First-principles data

tetragonal YCuGa₂Al (I-4m2) was studied in r2SCAN meta-GGA, where its Y 4d partial density of states at the Fermi level per eV per Y atom equals 0.39, its Cu 3d partial density of states at the Fermi level per eV per Cu atom equals 0.061, its Ga 4s partial density of states at the Fermi level per eV per Ga atom equals 0.010, its Ga 4p partial density of states at the Fermi level per eV per Ga atom equals 0.15 and its Al 3p partial density of states at the Fermi level per eV per Al atom equals 0.10. trigonal LiAgZrF₆ (P-31c) was studied in r2SCAN meta-GGA, where its main component Vzz of the EFG tensor at Li equals -0.054 ×10²¹ V/m², its (Vxx − Vyy)/Vzz at the Li site equals 0.00, its unsigned quadrupole coupling constant (QCC) of Li equals 0.053 MHz, its highest pure quadrupole resonance frequency of lithium equals 0.026 MHz, its main component Vzz of the EFG tensor at Ag equals -0.155 ×10²¹ V/m² and its (Vxx − Vyy)/Vzz at the Ag site equals 0.00. Within r2SCAN+rVV10, Ag (100)/PtAs₂ (100) (remark: this method failed a lab check: work of separation) is found to have an ideal work of separation of 1.78 J/m². Within HSE06 + spin-orbit coupling, electrons in α-SnO (P4/nmm) is found to have a thermopower at 300 K for a doping level of 1e+18 cm⁻³ of -389 μV K⁻¹, a thermopower at 300 K for a doping level of 1e+19 cm⁻³ of -205 μV K⁻¹ and a thermopower at 300 K for a doping level of 1e+20 cm⁻³ of -63 μV K⁻¹. tetragonal CrRhPt₂ (I4/mmm) was studied in r2SCAN meta-GGA, where its cell volume per atom equals 14 Å³/atom. Within r2SCAN meta-GGA, Zn(HSO4)2 (P21/c) is found to have a stiffness matrix element C46 of -0.4 GPa. tetragonal MgRhGa (I4mm) was studied in r2SCAN meta-GGA, where its density of electronic states at εF equals 0.41 per eV per atom. Within r2SCAN+U, orthorhombic perovskite lutetium cobalt oxide is found to have an average electron effective mass of 1.50 m_e. orthorhombic ZrTaGa (Imma) was studied in DFT (PBEsol), where its cell volume per atom equals 18 Å³/atom. Within CHGNet 0.3.0 (machine-learned potential), the (10-10) surface of TiCrAs (P-62m) (22.7 Å film) is found to have a surface energy σ of 1.1 J/m². Within r2SCAN meta-GGA, the (0001) surface of TaNbInC (P-6m2) (ending in In over Ta) is found to have a work function of 4.2 eV. Within PET-MAD-S 1.6 (machine-learned potential), monoclinic Ba₄SrAu₂S₇O (Cm) (+1.5% biaxial strain in the (100) plane) (remark: without LO-TO splitting) is found to have a highest Γ-point phonon frequency of 484 cm^-1.